compound, symmetry, method, permittivity at 633 nm (ε1), permittivity at 633 nm (ε2)
CrCuAl2, "P4/mmm, #123", r²SCAN, 3.7, 26
TaRu3, "Pm-3m, #221", r²SCAN, -6.2, 22
Au5InSb, "P4/mmm, #123", r²SCAN, -19, 13
Ni5In3Ge2, "Cmcm, #63", r²SCAN, -0.11, 16
V5Fe4Co, "P4/mmm, #123", r²SCAN, 6.0, 20
La6SnAs2Se3, "C2/m, #12", r2SCAN+rVV10, 5.0, 5.1
WRh6Pt2, "C2/m, #12", r²SCAN, -23, 39
Y3Zn4Ge4, Immm, r²SCAN, 3.3, 20
Sn3Te2Se, "P-3m1, #164", r2SCAN+rVV10, -9.1, 51
MgAlSi, "Pnma, #62", r²SCAN, 0.25, 19
NdPd2O4, I41/a, r²SCAN, 5.1, 0.82
Ba3Ag2Bi4, C2/m, r2SCAN+rVV10, 8.8, 13
Fr2Rh3O4, Fmmm, r²SCAN, 0.46, 2.2
WIr2, "Cmcm, #63", r²SCAN, 12, 31
Sc3AgGa12, "P4/mmm, #123", r²SCAN, -20, 36
NbPd2Pt9, P4/mmm, r²SCAN, -16, 28
BaSnBi, "Immm, #71", r2SCAN+rVV10, 3.2, 14
SrMnCuAs2, "I-4m2, #119", r²SCAN, 6.5, 6.0
La3Pd3Zn, Cmcm, r²SCAN, -6.7, 14
NbNi2Zn, "Fm-3m, #225", r²SCAN, 11, 29
Mg3Au2, P-3m1, r²SCAN, -5.5, 23
ZrPt6Cd, "P4/mmm, #123", r²SCAN, 10, 35
ZrCrAs, "P-62m, #189", r²SCAN, 9.3, 22
La2ZnN2, "I4/mmm, #139", r²SCAN, -0.56, 2.9
V4CH3, R-3m, r²SCAN, -2.6, 23
Pd3AgB, Pm-3m, r²SCAN, -8.9, 32
Y5RuAg4, "P4/mmm, #123", r²SCAN, -2.9, 11
AgGeS2, "Pmn2_1, #31", r²SCAN, 4.5, 2.8
NiAu2Sn2, I41/amd, r²SCAN, -13, 17
Y4BiSe2, "Cmcm, #63", r2SCAN+rVV10, -0.03, 11
BaIn, Cmmm, r²SCAN, -4.1, 16
Sc4Mg3In, R-3m, r²SCAN, -3.7, 17